* CaGe (calcium germanide) (Cmcm): DFT-r2SCAN constant-volume heat capacity (Cv, 50 K) 14.4 J/(mol K), constant-volume heat capacity (Cv, 100 K) 33.6 J/(mol K), constant-volume heat capacity (Cv, 200 K) 44.8 J/(mol K), constant-volume heat capacity (Cv, 298 K) 47.6 J/(mol K), constant-volume heat capacity (Cv, 600 K) 49.2 J/(mol K), constant-volume heat capacity (Cv, 1000 K) 49.6 J/(mol K)
* CaMnRuGe2 (calcium manganese ruthenium germanide) (I-4m2): DFT-r2SCAN convex hull distance ΔE_hull 6 meV/atom, cohesive energy of the solid 4.41 eV atom⁻¹, density of states at the Fermi energy 0.41 per eV per atom, unenhanced Sommerfeld coefficient γ 4.80 mJ/(mol K²), calculated density 6.33 g/cm^3
* amorphous Hf59Al24Ta17 oxide: r²SCAN+rVV10 (remark: a learned potential made the glass) phonon contribution to the entropy at 300 K 2.26 k_B per atom, phonon zero-point energy 73.4 meV/atom
* La4Ir2Ge (lanthanum iridium germanide) (I-42d): DFT-r2SCAN convex hull distance ΔE_hull 66 meV/atom, cohesive energy of the solid 5.60 eV atom⁻¹, density of states at the Fermi energy 0.80 per eV per atom, unenhanced Sommerfeld coefficient γ 13.16 mJ/(mol K²), calculated density 8.82 g/cm^3, formation enthalpy with spin-orbit coupling -0.745 eV atom⁻¹